First-principles data

At the G0W0 with spin-orbit coupling level, orthorhombic Zn2SiS2 (Imm2, #44) shows a calculated bandgap energy of 2.61 eV.
At the G0W0 with spin-orbit coupling level, hexagonal AcAs (P6_3/mmc, #194) shows a calculated bandgap energy of 0.55 eV.